Calculated properties

Within DD-r2SCANH with spin-orbit coupling, Sn2ZrO6 in Cmmm is found to have a DD-r²SCANH direct–fundamental gap difference Eg,dir − Eg of 0.00 eV. SnCo4Sc5 in P4/mmm was studied in DFT (r2SCAN), where its net magnetization equals 0.17 μB per atom. Within DFT (r2SCAN), NbIr2Ba3O9 in P63/mmc is found to have a net magnetization of 0.00 μB per atom. Within DFT (r2SCAN), RuTiC in P-62m is found to have an Im ε_inter at ħω = 3 eV of 28 and an Im ε_inter at ħω = 5 eV of 13. Ga2CuY in Cmmm was studied in DFT (r2SCAN), where its Re εr at 633 nm wavelength equals -3.0 and its ε2 at 633 nm equals 12. Mo2NdNaO8 in I-4 was studied in DFT (r2SCAN), where its ΔEf equals -2.61 eV atom⁻¹. Within DFT (PBEsol), SrCaSb in I4/mmm is found to have a B0 of 34 GPa. Sn4PdRhSr2 in Amm2 was studied in DFT (r2SCAN), where its tin 5p occupation number per atom equals 2.9 and its barycentre of the filled part of the Sn 5p band referenced to the Fermi energy equals -2.76 eV. Within DFT (r2SCAN), Rb2Bi2Se3O9F2 in Cm is found to have a C11 of 56.9 GPa, a C12 of 21.3 GPa, a C13 of 26.5 GPa, a C22 of 84.5 GPa, a C23 of 32.9 GPa and a C33 of 69.8 GPa. Within r2SCAN+rVV10, La2OSe2 in Pnma (at T = 300 K) is found to have a frequency below which phonons contribute 50% of κL of 39 cm^-1 and a frequency below which phonons contribute 90% of κL of 114 cm^-1. Within HISS, PuGe3 in P4/mmm is found to have a calculated band-gap energy of 0.00 eV. Within DFT (r2SCAN), MoB2O6 in C2 is found to have a calculated electronic band gap Eg in the nonpolar reference state of 1.52 eV. Within DFT (r2SCAN), Al4Au5Cu in Immm is found to have a partial DOS of Cu 3d states at EF per eV and Cu atom of 0.068, a partial DOS of Au 5d states at EF per eV and Au atom of 0.070 and a partial DOS of Al 3p states at EF per eV and Al atom of 0.29. Al5Rh2NbTi2 in P4/mbm was studied in DFT (r2SCAN), where its Fermi-level density of states equals 0.27 per eV per atom. Free holes in K2CsSb in Fm-3m was studied in r2SCAN+SOC, where its Seebeck coefficient at 300 K and a carrier concentration of 1e+18 cm⁻³ equals 660 μV K⁻¹, its Seebeck coefficient at 300 K and a carrier concentration of 1e+19 cm⁻³ equals 463 μV K⁻¹, its Seebeck coefficient at 300 K and a carrier concentration of 1e+20 cm⁻³ equals 269 μV K⁻¹ and its Seebeck coefficient at 300 K and a carrier concentration of 1e+21 cm⁻³ equals 92 μV K⁻¹. Within r2SCAN+rVV10, CuRb5As2 in P63/mmc is found to have a principal component of the electric field gradient at the copper site of -8.86 ×10²¹ V/m², an EFG asymmetry parameter η at the Cu site of 0.00, a magnitude of e²qQ/h at the Cu site of 47.1 MHz, a highest zero-field quadrupole resonance frequency of the Cu nuclei of 23.6 MHz, a principal component of the electric field gradient at the arsenic site of 0.42 ×10²¹ V/m² and an EFG asymmetry parameter η at the As site of 0.00. NiAgTe in P4/nmm was studied in DFT (r2SCAN), where its unscreened Drude plasma energy equals 4.17 eV, its smallest principal Drude plasma energy ħω_p equals 3.64 eV, its ħω of the lowest plasmon equals 14.41 eV, its solar absorptance of an opaque sample equals 54 %, its visible light transmission (VLT) through a 10 nm film equals 35 % and its hyperbolic bandwidth equals 0.00 eV. Ru2Yb2O7 in Fd-3m was studied in DFT (r2SCAN), where its Fermi-level density of states equals 0.86 per eV per atom. GaTeS3 in P21/c was studied in r2SCAN+rVV10, where its mean on-site force constant Φii of Ga equals 192 N/m, its mean on-site force constant Φii of Te equals 143 N/m and its mean on-site force constant Φii of S equals 129 N/m. Within DFT (r2SCAN), Co11Y3B4 in P6/mmm is found to have an average net Bader charge per Y atom of 1.65 e, an average net Bader charge per Co atom of -0.26 e and an average net Bader charge per B atom of -0.51 e. Within DFT (PBEsol), TiMgF6 in P-31c is found to have an onset of the high-absorption region (α ≥ 10/μm) of 4.925 eV, a reflectance R at λ = 589 nm of 5.840 %, a RI at 589 nm of 1.637, a 589 nm extinction coefficient of 0.000, a RI at 193 nm of 1.146 and a 193 nm extinction coefficient of 0.212. Cd2GeAs4 in Pnma (at T = 600 K) was studied in DFT (r2SCAN), where its ω at 50% κph accumulation (100 nm grains) equals 30 cm^-1 and its ω at 90% κph accumulation (100 nm grains) equals 83 cm^-1. Within DFT (r2SCAN), Y5Sn3 in P63/mcm is found to have a bulk modulus B of 64.6 GPa. Pd2CaSi in Pnma was studied in r2SCAN, at 300 K with vibrations, where its r2SCAN volume at 300 K including vibrational effects equals 17.90 Å³ per atom.